Simulation summary

compound & space group & method & remark & n-type Fermi-level limit below the conduction band edge [eV] \\
\hline
monoclinic Ca$_{5}$Si$_{2}$N$_{6}$ & C2/m & r2SCAN with HSE06 band edges & - & 0.53 \\
rhombohedral Na$_{3}$Ag$_{3}$W$_{2}$O$_{6}$F$_{6}$ & R$\bar{3}$ & r2SCAN with HSE06 band edges & only lower bounds & 2.15 \\